hexagonal Rb3Sb by r²SCAN+rVV10 => ρ_calc 3.28 g/cm3, signed distance to the hull of all other phases (positive above) -52 meV atom⁻¹, cohesive energy (E_coh) 1.84 eV per atom [experiment: Rb3Sb (cubic): density = 3.64 g/cm³ (X-ray density)]
Sn2SeS3 [R-3m] by r²SCAN+rVV10 => ρ_calc 4.71 g/cm3, signed distance to the hull of all other phases (positive above) 8 meV atom⁻¹, cohesive energy (E_coh) 3.64 eV per atom
CdNiF6 [R-3] by DFT (r2SCAN) => ρ_calc 4.83 g/cm3, signed distance to the hull of all other phases (positive above) -106 meV atom⁻¹, cohesive energy (E_coh) 3.40 eV per atom
RbLiMn2Bi2 [P4/nmm] by r²SCAN+rVV10 => ρ_calc 6.08 g/cm3, signed distance to the hull of all other phases (positive above) 28 meV atom⁻¹, cohesive energy (E_coh) 2.74 eV per atom
Li2EuBe2Ge2 [R-3m, rhombohedral] by r²SCAN+rVV10 => ρ_calc 4.73 g/cm3, signed distance to the hull of all other phases (positive above) 20 meV atom⁻¹, cohesive energy (E_coh) 3.50 eV per atom, DOS at the Fermi level 0.40 per eV per atom
SiCl3F [Pnma] by r²SCAN+D4 => ρ_calc 1.90 g/cm3, signed distance to the hull of all other phases (positive above) 13 meV atom⁻¹
Cs2PdCl5 [I4/mmm, tetragonal] by r²SCAN+rVV10 => ρ_calc 3.57 g/cm3, signed distance to the hull of all other phases (positive above) -9 meV atom⁻¹, cohesive energy (E_coh) 3.18 eV per atom
LiIr [Pm-3m, cubic] by DFT (PBE) => ρ_calc 13.64 g/cm3, cohesive energy (E_coh) 4.31 eV per atom, DOS at the Fermi level 0.94 per eV per atom
Ba3Ir4Cd4 [I-43m] by DFT (r2SCAN) => ρ_calc 9.52 g/cm3, cohesive energy (E_coh) 3.77 eV per atom, DOS at the Fermi level 0.11 per eV per atom
Ba4LaSbTe4 [I4/mmm, tetragonal] by r²SCAN+rVV10 => ρ_calc 5.32 g/cm3, signed distance to the hull of all other phases (positive above) 51 meV atom⁻¹, cohesive energy (E_coh) 4.54 eV per atom
Er2NiSb2 [P-4m2] by DFT (r2SCAN) => ρ_calc 8.81 g/cm3, DOS at the Fermi level 0.143 per eV per atom
MnAlF5 [Cmcm, orthorhombic] by r²SCAN+U => ρ_calc 3.48 g/cm3, signed distance to the hull of all other phases (positive above) 12 meV atom⁻¹ [experiment: MnAlF5 (Ama2): density = 3.52 g/cm³ (pycnometry)]
HfZrCN [Pm, monoclinic], 2 + 2 superlattice by DFT (r2SCAN) => ρ_calc 9.971 g/cm3, ⟨d_NN⟩ 2.284 angstrom, a-axis length 5.650 angstrom, unit cell dimension b 3.268 angstrom, unit cell dimension c 10.83 angstrom, β (conventional cell) 99.96 deg
CaCo4O5 [C2/m] by r²SCAN+U => ρ_calc 5.69 g/cm3, signed distance to the hull of all other phases (positive above) 32 meV atom⁻¹
K2SrI4 [Imma, orthorhombic] by r²SCAN+rVV10 => ρ_calc 3.21 g/cm3, cohesive energy (E_coh) 3.12 eV per atom
CuScP2Se6 [P31c, trigonal] by DFT (r2SCAN) => ρ_calc 4.23 g/cm3, cohesive energy (E_coh) 3.60 eV per atom
Ag3NSeO3 [R3c, rhombohedral] by DFT (r2SCAN) => ρ_calc 6.46 g/cm3, signed distance to the hull of all other phases (positive above) 327 meV atom⁻¹, cohesive energy (E_coh) 3.15 eV per atom
Na2TeO3 [Cm] by DFT (r2SCAN) => ρ_calc 4.13 g/cm3, signed distance to the hull of all other phases (positive above) 56 meV atom⁻¹, cohesive energy (E_coh) 3.73 eV per atom
LiCaLaSe3 [Imm2, orthorhombic] by r²SCAN+rVV10 => ρ_calc 4.49 g/cm3, signed distance to the hull of all other phases (positive above) 36 meV atom⁻¹, cohesive energy (E_coh) 4.78 eV per atom
Hf5IrAu4 [P4/n, tetragonal] by DFT (PBE) => ρ_calc 15.95 g/cm3, signed distance to the hull of all other phases (positive above) 81 meV atom⁻¹, cohesive energy (E_coh) 5.70 eV per atom, DOS at the Fermi level 0.60 per eV per atom
Cs2CuF5 [I4/mmm] by DFT (PBE) => ρ_calc 3.91 g/cm3, signed distance to the hull of all other phases (positive above) -18 meV atom⁻¹, cohesive energy (E_coh) 3.51 eV per atom
MgIr2Se4 [Fd-3m, cubic] by DFT (r2SCAN) => ρ_calc 7.96 g/cm3, signed distance to the hull of all other phases (positive above) 51 meV atom⁻¹, cohesive energy (E_coh) 4.36 eV per atom
MnNb3S6 [P6322, hexagonal] by DFT (r2SCAN) => ρ_calc 4.73 g/cm3, signed distance to the hull of all other phases (positive above) -25 meV atom⁻¹, cohesive energy (E_coh) 5.35 eV per atom, DOS at the Fermi level 0.33 per eV per atom [experiment: density = 4.78 g/cm³ (X-ray)]
Ca2Rh2Sb [C2/c] by DFT (r2SCAN) => ρ_calc 6.18 g/cm3, cohesive energy (E_coh) 4.28 eV per atom, DOS at the Fermi level 0.25 per eV per atom
YNi [Pm-3m, cubic] by DFT (r2SCAN) => ρ_calc 6.41 g/cm3, signed distance to the hull of all other phases (positive above) 62 meV atom⁻¹, cohesive energy (E_coh) 4.70 eV per atom, DOS at the Fermi level 0.65 per eV per atom
NaCaCo2O4 [P2/m, monoclinic] by DFT (r2SCAN) => ρ_calc 4.91 g/cm3, cohesive energy (E_coh) 4.78 eV per atom
LiNiN [P-6m2] by DFT (PBEsol) => ρ_calc 3.56 g/cm3, DOS at the Fermi level 0.54 per eV per atom
ZrPH [P-6m2] by DFT (PBE) => ρ_calc 5.27 g/cm3, signed distance to the hull of all other phases (positive above) -107 meV atom⁻¹, cohesive energy (E_coh) 5.04 eV per atom, DOS at the Fermi level 0.01 per eV per atom
CoPd2F6 [P42/mnm, tetragonal] by r²SCAN+U => ρ_calc 5.37 g/cm3
CsNiF6 [R-3, rhombohedral] by r²SCAN+U => ρ_calc 4.02 g/cm3, signed distance to the hull of all other phases (positive above) 59 meV atom⁻¹
CaBiI [Cmcm, orthorhombic] by r²SCAN+rVV10 => ρ_calc 5.71 g/cm3, signed distance to the hull of all other phases (positive above) 86 meV atom⁻¹, cohesive energy (E_coh) 3.22 eV per atom, DOS at the Fermi level 0.20 per eV per atom
HBO2 [R-3m] by DFT (r2SCAN) => ρ_calc 3.30 g/cm3, cohesive energy (E_coh) 4.85 eV per atom [experiment: HBO2 (cubic, P-43n): density = 2.487 g/cm³ (single crystal)]